DFT results

We ran PET-OMAD-S (machine-learned potential) on rock-salt ScAs (space group Fm-3m) and found that its mean linear thermal expansion coefficient at 300 K is 11.28 10⁻⁶/K, its mean Grüneisen parameter at 300 K is 1.547, its heat capacity at constant pressure at 300 K is 47.22 J/(mol K) and its entropy at 298.15 K is 60.12 J/(mol K).
When Co2ZrSi2 (space group I4/mmm) is calculated with GGA-PBEsol, the lowest optical phonon at the zone centre (negative if imaginary) is 174.2 cm⁻¹, the mean linear thermal expansion coefficient at 300 K is 7.389 10⁻⁶/K, the mean Grüneisen parameter at 300 K is 1.633, the heat capacity at constant pressure at 300 K is 108.70 J/(mol K) and the entropy at 298.15 K is 113.60 J/(mol K).
We ran PBEsol, quasi-harmonic to first order, at constant pressure, with the electrons' part, if any on Nd2SbTe (space group P4/mmm, #123) and found that its heat capacity at constant pressure at 300 K by PBEsol is 100.0 J/(mol K).
When Sr2Cu2Br (space group P-6m2, #187) is calculated with PET-MAD, harmonic, on a structure that the potential relaxed and DFT didn't, the ratio of the lowest phonon gap's upper edge to its lower (1 if there is no gap) by a learned potential is 1, the zero-point energy by a learned potential is 19.6 meV per atom and the vibrational entropy at 298 K by a learned potential is 219.5 J/(mol K).